DFT results

When neutral V_Se in CdI2-type SnSe2 (Se-rich) is calculated with r2SCAN+rVV10, the energy of formation is 1.82 eV.
We ran PET-OMat-S (machine-learned potential) on neutral Y_Al in YCu3Al2 (Cmcm, No. 63) (24-atom cell, from the pure elements) and found that its energy of formation is 1.86 eV.